First-principles data

Compound	Symmetry	Theory	Average QTAIM charge of K [e]	Average QTAIM charge of Sc [e]	Average QTAIM charge of P [e]	Average QTAIM charge of O [e]
KScP2O7	P21/c	r2SCAN meta-GGA	0.90	2.22	3.89	-1.56